Computed values

Crystal; Space group; Functional; Result
Ta6MnIn; Pm-3; r2SCAN; "closest Ta–Ta contact distance 2.55 Å; minimum tantalum–manganese bond distance d_min 2.91 Å; minimum tantalum–indium bond distance d_min 2.93 Å"
hexagonal TiMnC; P-62m; r2SCAN; "minimum manganese–carbon bond distance d_min 2.05 Å; minimum titanium–carbon bond distance d_min 2.29 Å"
Mn4FeCo10Ga5; R-3m; r2SCAN; "minimum manganese–cobalt bond distance d_min 2.42 Å; minimum cobalt–gallium bond distance d_min 2.44 Å; minimum iron–cobalt bond distance d_min 2.44 Å"
monoclinic In2SnI2Br2; C2/m; r²SCAN+rVV10; "minimum tin–bromine bond distance d_min 2.98 Å; minimum tin–iodine bond distance d_min 3.15 Å; minimum indium–iodine bond distance d_min 3.27 Å"
orthorhombic NbRh2Pd2; Cmcm; r2SCAN; "minimum niobium–rhodium bond distance d_min 2.69 Å; minimum rhodium–palladium bond distance d_min 2.70 Å"
orthorhombic Zr3V2Ga4; Pnma; r2SCAN; "closest Ga–Ga contact distance 2.57 Å; minimum vanadium–gallium bond distance d_min 2.58 Å; minimum zirconium–gallium bond distance d_min 2.70 Å"
orthorhombic Fr2CrVS4; Fddd; r²SCAN+rVV10; "minimum vanadium–sulfur bond distance d_min 2.23 Å; minimum chromium–sulfur bond distance d_min 2.29 Å; minimum francium–sulfur bond distance d_min 3.64 Å"
orthorhombic ZnInRhO4; Imma; r2SCAN; "minimum zinc–oxygen bond distance d_min 1.96 Å; minimum rhodium–oxygen bond distance d_min 2.07 Å; minimum indium–oxygen bond distance d_min 2.14 Å"
hexagonal Ce2PdPtP2; P-6m2; r2SCAN; "minimum palladium–phosphorus bond distance d_min 2.43 Å; minimum platinum–phosphorus bond distance d_min 2.43 Å; minimum cerium–phosphorus bond distance d_min 3.14 Å"
tetragonal TaMnPd6; P4/mmm; r2SCAN; "closest Pd–Pd contact distance 2.74 Å; minimum tantalum–palladium bond distance d_min 2.74 Å; minimum manganese–palladium bond distance d_min 2.77 Å"
hexagonal LaZn3P3; P63/m; r2SCAN; "minimum zinc–phosphorus bond distance d_min 2.33 Å; minimum lanthanum–phosphorus bond distance d_min 3.03 Å"
tetragonal YSc2Cu3; P4/mmm; r2SCAN; "minimum scandium–copper bond distance d_min 2.77 Å; minimum yttrium–copper bond distance d_min 3.02 Å"
trigonal Ba2H3Cl; P-3m1; r2SCAN; "minimum barium–hydrogen bond distance d_min 2.58 Å; closest H–H contact distance 2.81 Å; minimum barium–chlorine bond distance d_min 3.33 Å"
monoclinic NbVO4; P21/c; r²SCAN+U; "minimum niobium–oxygen bond distance d_min 1.98 Å; minimum vanadium–oxygen bond distance d_min 2.01 Å"
YbCu4Ga8; I4/mmm; r2SCAN; "minimum copper–gallium bond distance d_min 2.55 Å; minimum ytterbium–gallium bond distance d_min 3.01 Å"
ScHf4S8; R-3m; r2SCAN; "minimum hafnium–sulfur bond distance d_min 2.53 Å; minimum scandium–sulfur bond distance d_min 2.58 Å"
tetragonal Sr2HTeF; I-4m2; r2SCAN; "minimum strontium–fluorine bond distance d_min 2.48 Å; minimum strontium–hydrogen bond distance d_min 2.48 Å; minimum strontium–tellurium bond distance d_min 3.52 Å"
triclinic Ag4NiTeO6; P-1; r²SCAN+U; "minimum tellurium–oxygen bond distance d_min 1.91 Å; minimum nickel–oxygen bond distance d_min 2.03 Å; minimum silver–oxygen bond distance d_min 2.08 Å"
CuTi5S10; P-1; r2SCAN; "minimum titanium–sulfur bond distance d_min 2.38 Å; minimum copper–sulfur bond distance d_min 2.46 Å"
monoclinic Sr2AlTe4; P21/m; r²SCAN+rVV10; "minimum aluminum–tellurium bond distance d_min 2.56 Å; minimum strontium–tellurium bond distance d_min 3.35 Å"
orthorhombic nickel trialuminide (NiAl3); Cmcm; r2SCAN; minimum nickel–aluminum bond distance d_min 2.44 Å
tetragonal ScMn2Si2; I4/mmm; r2SCAN; "closest Si–Si contact distance 2.35 Å; minimum manganese–silicon bond distance d_min 2.36 Å; minimum scandium–silicon bond distance d_min 2.91 Å"
rhombohedral Na4ScRh3O8; R-3m; r2SCAN; "minimum rhodium–oxygen bond distance d_min 2.06 Å; minimum scandium–oxygen bond distance d_min 2.12 Å; minimum sodium–oxygen bond distance d_min 2.34 Å"
hexagonal NaCr3Se3; P63/m; r2SCAN; "minimum chromium–selenium bond distance d_min 2.54 Å; minimum sodium–selenium bond distance d_min 3.28 Å"
tetragonal BaPtAgSb2; P4/nmm; r²SCAN+rVV10; "minimum platinum–antimony bond distance d_min 2.67 Å; minimum silver–antimony bond distance d_min 2.87 Å; minimum barium–antimony bond distance d_min 3.60 Å"
LiLaGeO4; Pbcn; r2SCAN; "minimum germanium–oxygen bond distance d_min 1.75 Å; minimum lithium–oxygen bond distance d_min 2.01 Å; minimum lanthanum–oxygen bond distance d_min 2.41 Å"
MgZrAl2; P4/mmm; r2SCAN; "minimum magnesium–aluminum bond distance d_min 2.94 Å; minimum zirconium–aluminum bond distance d_min 2.94 Å"
rhombohedral tantalum ditelluride (TaTe2); R3m; r²SCAN+rVV10; minimum tantalum–tellurium bond distance d_min 2.80 Å
tetragonal FeCoIr2; P4/mmm; r2SCAN; "minimum cobalt–iridium bond distance d_min 2.61 Å; minimum iron–iridium bond distance d_min 2.61 Å"
tetragonal Cr2Pt9Ag; P4/mmm; r2SCAN; "minimum chromium–platinum bond distance d_min 2.72 Å; closest Pt–Pt contact distance 2.74 Å; minimum platinum–silver bond distance d_min 2.78 Å"
monoclinic Ba7PtAg4; Cm; r2SCAN; "minimum barium–platinum bond distance d_min 3.12 Å; minimum barium–silver bond distance d_min 3.30 Å"
monoclinic Sr6Si2O; P21/c; r2SCAN; "minimum strontium–oxygen bond distance d_min 2.59 Å; minimum strontium–silicon bond distance d_min 3.15 Å"